Calculations on tetragonal CsIF8 (P4/nmm, tetragonal) with r2SCAN yield a conventional cell volume (Z = 2) of 318.6 Å³.

Calculations on HgAl2Se4 (Fd-3m) with r2SCAN yield a unit cell volume (Z = 8) of 1291 Å³.

Calculations on TiPtPd (P4/nmm) with MACE-MPA-0 (machine-learned potential) yield a conventional cell volume (Z = 2) of 94.51 Å³ and a volume per atom of 15.75 Å³.

Calculations on germanium-III with GFN1-xTB (tight binding) yield a unit cell volume (12 atoms) of 268.6 Å³.

With r2SCAN, we obtain for rhombohedral Gd6AmO12 (R-3, rhombohedral) a volume of the conventional unit cell (hexagonal axes) of 829.9 Å³, a number of atoms in the cell of 57 and a volume per atom of 14.56 Å³.

Calculations on tetragonal Zr2Sn (I4/mcm, tetragonal) with OFR2 yield a unit cell volume (12 atoms) of 269.6 Å³.

Calculations on orthorhombic zirconium dichloride (Pnma, orthorhombic) with r2SCAN+rVV10 yield a volume of the conventional unit cell (Z = 4) of 269.0 Å³.

Calculations on monoclinic HfV2PtS8 (C2/m, monoclinic) with PBEsol yield a unit cell volume of 449.6 Å³ and a number of atoms in the cell of 24.

With r2SCAN, we obtain for CsPbI2Br perovskite (P4/mmm, tetragonal) a volume of the unit cell of 240.2 Å³ and a number of atoms in the cell of 5.

With SevenNet-l3i5 (machine-learned potential), we obtain for Ba2BiTaO6 (I4/m) a volume of the conventional unit cell of 324.7 Å³ and a number of formula units Z of 2.

With r2SCAN+rVV10, we obtain for TlAlS2 (I4/mcm) a unit cell volume of 371.8 Å³ and a number of atoms in the cell of 16.

Calculations on Sc5Ir4Au (P4/mmm) with r2SCAN yield a conventional cell volume of 171.4 Å³, a number of formula units Z of 1 and a volume per atom of 17.14 Å³.

With r2SCAN+rVV10, we obtain for wurtzite manganese(II) telluride (P6_3mc, hexagonal) (remark: not the ground state) a cell volume V of 127.8 Å³ and a number of atoms in the cell of 4.

Calculations on NaIn3 (Pm-3m) with PET-MAD-S 1.6 (machine-learned potential) yield a unit cell volume of 100.5 Å³, a number of atoms in the cell of 4 and a volume per atom of 25.12 Å³.

With r2SCAN+U, we obtain for monoclinic AgNiCoF6 (C2/c, monoclinic) a volume of the unit cell (Z = 4) of 477.0 Å³.

With LDA, we obtain for rhombohedral GaAlO3 (R3c, rhombohedral) a unit cell volume (hexagonal axes, 30 atoms) of 263.6 Å³.

With PBEsol, we obtain for CuHf2Sb3 (P-4m2) a unit cell volume (Z = 1) of 126.3 Å³.

Calculations on orthorhombic K5H4Cl (Immm, orthorhombic) with r2SCAN yield a volume of the conventional unit cell (20 atoms) of 499.2 Å³.

With LDA, we obtain for orthorhombic W2CSi (Pmm2, orthorhombic) a unit cell volume (4 atoms) of 51.09 Å³ and a volume per atom of 12.77 Å³.

With GFN1-xTB (tight binding), we obtain for cubic aluminium phosphide a volume of the unit cell (8 atoms) of 172.0 Å³.

Calculations on orthorhombic Mg2BeS3 (Imm2, orthorhombic) with r2SCAN yield a unit-cell volume (Z = 2) of 236.0 Å³ and a volume per atom of 19.67 Å³.

With LDA, we obtain for cubic Cd3HgTe4 (P-43m, cubic) a volume of the conventional unit cell of 261.9 Å³ and a number of formula units Z of 1.

With r2SCAN, we obtain for hexagonal YCo4B (P6/mmm, hexagonal) a unit cell volume (Z = 2) of 147.7 Å³ and a volume per atom of 12.31 Å³.

With HSE03, we obtain for trigonal Pt4Cu2Se3S3 (P3m1, trigonal) a volume of the conventional unit cell (12 atoms) of 221.9 Å³.